First-principles data

GGA-PBEsol run on high-pressure delta-vanadium pentoxide finished: unit cell volume = 283.4 Å³, number of atoms in the cell = 28, volume per atom = 10.12 Å³
r2SCAN meta-GGA run on La3Si2 (lanthanum silicide) [P4/mbm] finished: unit cell volume = 282.8 Å³, number of atoms in the cell = 10, volume per atom = 28.28 Å³
HSE06 hybrid DFT run on intermetallic PtCu2Al [F-43m] finished: unit cell volume = 212.1 Å³, number of atoms in the cell = 16
GGA-PBEsol run on intermetallic Hf2FeCo6 [C2/m] finished: unit cell volume = 221.1 Å³, number of atoms in the cell = 18